DFT results

r²SCAN gives PaPuGe2O8 in I-4m2 a cell volume of 328.6 Å³ and a number of atoms in the cell of 24.

r²SCAN+rVV10 gives Ta2CoAl3 in R-3m a unit-cell volume (hexagonal axes) of 259.9 Å³ and a number of atoms in the cell of 18.

CHGNet 0.3.0 (machine-learned potential) predicts that Pb2TiSnO6 in Fm-3m has a cell volume of 531.3 Å³, a number of atoms in the cell of 40 and a volume per atom of 13.28 Å³.

WC gives Na2LiSbSe4 in I-4 (remark: doubtful: it relaxed to a cell whose proportions differ from the given one's by over 8%) a unit-cell volume of 426.3 Å³ and a number of atoms in the cell of 16.

MACE-MPA-0+D3(BJ) (machine-learned potential) gives LiPO2 in P21/m a volume of the unit cell (8 atoms) of 94.93 Å³.

LDA predicts that MgScZr2C in P4/mmm has a volume of the conventional unit cell (5 atoms) of 92.34 Å³.

PBE+D3(BJ) predicts that VSnS2Se2 in Pm has a unit cell volume (6 atoms) of 127.9 Å³.

GGA-PBEsol predicts that BaRh3Zn2 in P6/mmm has a volume of the conventional unit cell (6 atoms) of 105.7 Å³ and a volume per atom of 17.62 Å³.

r²SCAN gives CdZr3N4 in I4/mmm a unit cell volume of 197.8 Å³ and a number of formula units Z of 2.

r²SCAN+D3(BJ) gives lanthanum niobate (LaNbO4) in Cmc2_1 a volume of the unit cell (Z = 4) of 324.7 Å³ and a volume per atom of 13.53 Å³.

r²SCAN+rVV10 gives PoSeS in P2_1/m a conventional cell volume (Z = 2) of 167.0 Å³.

HSE predicts that Mg3BeGe4P8 in C2 has a unit cell volume of 666.3 Å³, a number of formula units Z of 2 and a volume per atom of 20.82 Å³.

MS-PBEl predicts that Ga3AlSbAs3 in Pm has a conventional cell volume of 196.7 Å³ and a number of formula units Z of 1.

TM gives ordered Rb0.5K0.5NaSe in P4mm a volume of the conventional unit cell of 175.1 Å³ and a number of atoms in the cell of 6.

rev-vdW-DF2 gives Pd3AlPb2I2 in Imm2 a unit cell volume (Z = 2) of 420.6 Å³.

r²SCAN+rVV10 predicts that Ba4DyO(BO3)3 in Cm has a unit cell volume (36 atoms) of 568.1 Å³.

SevenNet-l3i5 (machine-learned potential) gives AgAl in P-3m1 a unit cell volume (4 atoms) of 67.91 Å³ and a volume per atom of 16.98 Å³.

r²SCAN+U predicts that Sr2FeWO6 in P21/c has a cell volume V of 253.8 Å³ and a number of atoms in the cell of 20.

r²SCAN gives Ba3HfO5 in P4/ncc a cell volume V of 704.9 Å³ and a number of atoms in the cell of 36.

GGA-PBE predicts that PdIn in Pm-3m has a unit-cell volume of 36.21 Å³, a number of formula units Z of 1 and a volume per atom of 18.11 Å³.

r²SCAN gives potassium orthostannate (K4SnO4) in P-1 a unit cell volume (18 atoms) of 360.4 Å³.

HSE predicts that SrB2O3F2 in Pmn21 has a unit cell volume of 177.9 Å³ and a number of atoms in the cell of 16.

PET-OMat-S (machine-learned potential) gives Mo4CuPt3 in Amm2 a cell volume V of 240.4 Å³, a number of formula units Z of 2 and a volume per atom of 15.02 Å³.

HSE gives NbPd in P4/mmm a conventional cell volume (2 atoms) of 31.81 Å³ and a volume per atom of 15.90 Å³.

HSE gives MgSnSi2O6 in C2/c a volume of the unit cell (Z = 4) of 534.1 Å³.

GGA-PBEsol predicts that MgCdTeS in Cm has a volume of the unit cell of 449.0 Å³ and a number of atoms in the cell of 16.

AM05 gives Au2Ga2C3 in R3m a unit cell volume (hexagonal axes, 21 atoms) of 294.4 Å³.

SevenNet-l3i5 (machine-learned potential) predicts that ZnCu3O4 in Pm-3n has a volume of the unit cell of 165.5 Å³ and a number of atoms in the cell of 16.

GGA-PBEsol gives ZrTaC2 in P4/mmm a cell volume of 46.99 Å³ and a number of formula units Z of 1.

Stillinger-Weber (force field) predicts that zinc telluride (ZnTe) has a volume of the unit cell (8 atoms) of 227.1 Å³ and a volume per atom of 28.39 Å³.

r²SCAN predicts that Mo11P in P-3m1 has a volume of the conventional unit cell (12 atoms) of 182.8 Å³ and a volume per atom of 15.23 Å³.

CAM-B3LYP gives Rb2TiBr4I2 in C2/m a unit-cell volume (Z = 2) of 690.6 Å³ and a volume per atom of 38.37 Å³.